Compound, Symmetry, System, Method, Remark, Result
hexagonal NiTe (10-11) surface, -, -, r2SCAN, -, surface energy γ 0.29 J/m2
monoclinic CaMg3Ga2, "C2/m, No. 12", -, r2SCAN, -, "CIELAB lightness L* 83; CIELAB a* (+ red, − green) 1; yellowness (b*) -1; CIELAB chroma 2"
Gd4Zr3O12, P1, -, r2SCAN, without LO-TO splitting, highest-frequency Γ mode without LO–TO splitting 701 cm-1
orthorhombic MgZnSe2, "Pmc21, No. 26", Li_Mg, r²SCAN+rVV10 with HSE06 band edges, further charges may be stable, ZPL energy for electron capture by the 0 charge state 2.40 eV; Franck–Condon shift for electron capture at charge 0 0.38 eV; avg. phonon energy (e⁻ capture at q = 0) 29 meV; lower limit of the Huang-Rhys parameter for electron capture at q = 0 12.9; classical barrier for nonradiative electron capture in the 0 charge state 2.71 eV; luminescence band maximum for radiative capture of an electron by the defect with charge 0 2.03 eV
F-43m InP(110) on P-4m2 AlGaAs2(100) [zincblende (110)], -, -, r²SCAN+rVV10, -, reversible work per unit area to separate the interface into two free surfaces 1.93 J/m2; smallest atom-to-atom distance between the two slabs 2.35 angstrom; interface dipole potential step -0.07 eV
C, Fd-3m, "Cu on C's site, in the growth that favours it most", r²SCAN with HSE06 band edges, -, energy of formation for net charge +2 with the electron chemical potential at the VBM 7.83 eV; energy of formation for net charge +1 with the electron chemical potential at the VBM 8.11 eV; energy of formation for net charge 0 with the electron chemical potential at the VBM 9.53 eV; energy of formation for net charge -1 with the electron chemical potential at the VBM 12.08 eV; energy of formation for net charge -2 with the electron chemical potential at the VBM 16.23 eV; energy of formation for net charge -3 with the electron chemical potential at the VBM 22.25 eV
monoclinic Cs3RhBr6, "C2/m, No. 12", -, r²SCAN+rVV10, -, hole effective mass along [010] 5.6 m₀; effective mass of holes in the a direction 8.8 m₀; hole effective mass perpendicular to the ab plane 46 m₀
orthorhombic Ta5W6Mo, "Immm, No. 71", -, r2SCAN, -, real dielectric function ε1(633 nm) -4.3; imaginary part of the dielectric constant at a wavelength of 633 nm 19
delafossite LaCuO2, "R-3m, No. 166", -, HSE06, -, electron effective mass m* 0.69 m₀
tetragonal ScPd9Ag2, "P4/mmm, No. 123", "Cd_Ag, 1 of 8 replaced", r2SCAN, -, unit-cell parameter a 3.965 angstrom; c lattice constant 11.88 angstrom; average of the 12 shortest interatomic distances from the doping site 2.812 angstrom; ΔV/V (per-atom volumes) 0.219 %
triclinic BaSrPb2Br8, "P-1, No. 2", -, HSE06, doubtful: it includes the strain energy of another functional's geometry, mixing energy relative to SrPbBr4 and BaPbBr4 in the C2/m structure 1.335 meV/atom
monoclinic ScAg3As2O8, "C2/m, No. 12", +0.8% biaxial strain parallel to (100), HSE06, -, longest center-to-vertex distance in the Sc coordination polyhedron 2.136 angstrom; strain component in the direction normal to (100) -0.705 %
3C-SiC(110) with an YB12 overlayer, -, -, r²SCAN with HSE06 band edges, this method failed its lab check, φBn 0.30 eV; φBp 1.92 eV
tetragonal Sc3Cu2Zn, "P4/mmm, No. 123", +0.5% uniaxial strain parallel to [110], HSE06, -, min. optical phonon freq. at Γ (imag. as negative) 103.2 cm-1
rhombohedral La8GeSe3S4 (0001) surface, "R-3m, No. 166", terminated by a half layer of S over 4 La, r²SCAN+rVV10, -, work function 3.83 eV
monoclinic K2SnHfSe4, "P2/m, No. 10", "neutral V_Sn, 32-atom supercell, referenced to the pure elements", MACE-MPA-0 (machine-learned potential), -, E_form 0.95 eV